First-principles data

Calculations on TaC(100)/Nb6C5(021) with r2SCAN+rVV10 yield a work of separation of 2.25 J/m², a shortest distance across of 2.16 Å and a contact potential of 0.171 eV.
With r2SCAN+rVV10, we obtain for AgInO2(11-20)/HfS2(0001) a work of separation of 0.44 J/m², a shortest distance across of 2.82 Å and an interface dipole of -0.19 eV.